First-principles data

TcNa3O2N2 (No. 42) by r²SCAN+rVV10 -> net magnetic moment μ 0.0 μ_B/atom
Th3O5Br2 (No. 12) by r2SCAN -> net magnetic moment μ 0.0 μ_B/atom
demicheleite-(I) (BiSI) (No. 62) by r²SCAN+D4 -> net magnetic moment μ 0.0 μ_B/atom
Ga2Mg2H (No. 38) by r2SCAN -> net magnetic moment μ 0.0 μ_B/atom
Ti2LaNaO6 (No. 155) by r²SCAN+rVV10 -> net magnetic moment μ 0.0 μ_B/atom
β-Nb2C by r2SCAN -> net magnetic moment μ 0.0 μ_B/atom
AlCuSi2As4 (No. 121) by r2SCAN -> net magnetic moment μ 0.0 μ_B/atom
CsIBr (I4/mmm) by r²SCAN+rVV10 -> net magnetic moment μ 0.0 μ_B/atom
Tl3MgCa2 (No. 164) by r2SCAN -> net magnetic moment μ 0.0 μ_B/atom
Ti6Ca6GeF40 (No. 2) by r²SCAN+U -> net magnetic moment μ 0.0 μ_B/atom
Be3Pd (No. 221) by r2SCAN -> net magnetic moment μ 0.0 μ_B/atom
ZnLiCsS2 (No. 119) by r²SCAN+rVV10 -> net magnetic moment μ 0.0 μ_B/atom
Sn2La (No. 65) by PBEsol -> net magnetic moment μ 0.0 μ_B/atom
calcite-type NaNO3 by r²SCAN0 -> net magnetic moment μ 0.0 μ_B/atom
IrNaB (No. 129) by r2SCAN -> net magnetic moment μ 0.0 μ_B/atom
CuMnVO6 (P21/m) by r²SCAN+U (remark: the magnetic order is undecided) -> net magnetic moment μ 0.3 μ_B/atom
NbOCl2 (No. 5) by r²SCAN+rVV10 -> net magnetic moment μ 0.0 μ_B/atom
Mo2CaP2 (No. 139) by PBE -> net magnetic moment μ 0.0 μ_B/atom
AlMgEuO4 (No. 160) by r2SCAN (remark: the magnetic order is undecided) -> net magnetic moment μ 0.9 μ_B/atom
NiSi (No. 194) by PBE -> net magnetic moment μ 0.0 μ_B/atom
CdCaI4 (No. 8) by r²SCAN+rVV10 -> net magnetic moment μ 0.0 μ_B/atom
NbRb3Te4 (No. 62) by r²SCAN+rVV10 -> net magnetic moment μ 0.0 μ_B/atom
BaB2C6 (No. 8) by r2SCAN -> net magnetic moment μ 0.0 μ_B/atom
Zn3Mg3Y2 (No. 160) by r2SCAN -> net magnetic moment μ 0.0 μ_B/atom
RbNbO3 (P63/mmc) by r2SCAN -> net magnetic moment μ 0.0 μ_B/atom
AlLiSi2N4 (No. 31) by PBE -> net magnetic moment μ 0.0 μ_B/atom
Zr2PTe2 (No. 166) by r²SCAN+rVV10 -> net magnetic moment μ 0.0 μ_B/atom
CaS2C2N2 (No. 113) by r2SCAN -> net magnetic moment μ 0.0 μ_B/atom
lanarkite-type MoPb2O5 by PBEsol -> net magnetic moment μ 0.0 μ_B/atom
Ir6Os2HfSc (No. 38) by r2SCAN -> net magnetic moment μ 0.0 μ_B/atom
Ti3Cl2 (No. 164) by rev-vdW-DF2 -> net magnetic moment μ 0.0 μ_B/atom
ThOF2 (P63/mmc) by r2SCAN -> net magnetic moment μ 0.0 μ_B/atom